First-principles data

r2SCAN gives Bi₂Pd₄Zr₃Sb₂ (I4̄2m) (remark: signs depend on the cell's orientation) a piezoelectric stress constant (e14) of 0.04 C/m2 and a piezoelectric stress constant (e36) of 0.01 C/m2.
r²SCAN+rVV10 and r²SCAN predicts that ordered Cd₀.₅Zn₀.₅Te (Cm) (remark: signs depend on the cell's orientation) has a piezoelectric stress constant (e11) of 0.02 C/m2, a piezoelectric stress constant (e12) of 0.05 C/m2, a piezoelectric stress constant (e13) of 0.03 C/m2, a piezoelectric stress constant (e15) of -0.04 C/m2, a piezoelectric stress constant (e24) of 0.03 C/m2 and a piezoelectric stress constant (e26) of 0.04 C/m2.
r2SCAN gives ullmannite-type IrBiTe (remark: signs depend on the cell's orientation) a piezoelectric stress constant (e14) of -0.14 C/m2.
r²SCAN+rVV10 and r²SCAN gives Se₂S (P1) (remark: signs depend on the cell's orientation) a piezoelectric stress constant (e31) of 0.00 C/m2, a piezoelectric stress constant (e32) of 0.00 C/m2, a piezoelectric stress constant (e33) of -0.01 C/m2, a piezoelectric stress constant (e34) of -0.01 C/m2, a piezoelectric stress constant (e35) of -0.03 C/m2 and a piezoelectric stress constant (e36) of 0.01 C/m2.